Computed values

Task: estimate the r2SCAN result for BaAcSiO3N in Pnma.
Answer: cell volume (Z = 4) 424.5 Å³ and volume per atom 15.16 Å³

Q: What does r2SCAN give for ThNi2 in Fd-3m?
A: The volume of the conventional unit cell is 385.6 Å³ and the number of atoms in the cell is 24.

Task: estimate the PET-OMAD-S (machine-learned potential) result for Zr2Ti2C3N in R-3m.
Answer: unit cell volume (hexagonal axes, 24 atoms) 267.2 Å³

Task: estimate the optB88-vdW result for CdPbAs2 in I-42d.
Answer: unit cell volume (16 atoms) 503.3 Å³

Task: estimate the PBEsol result for rhombohedral GeTe.
Answer: volume of the conventional unit cell (hexagonal axes, Z = 3) 164.2 Å³

Task: estimate the r2SCAN+rVV10 result for Sr3Ru(CN)4 in P1.
Answer: volume of the unit cell (12 atoms) 204.8 Å³ and volume per atom 17.07 Å³

Q: What does r2SCAN give for BaAu2Sb2 in P21/m?
A: The conventional cell volume is 267.9 Å³ and the number of atoms in the cell is 10.

Task: estimate the OFR2 result for YSi2 in I4/mmm.
Answer: cell volume V 129.0 Å³ and number of formula units Z 2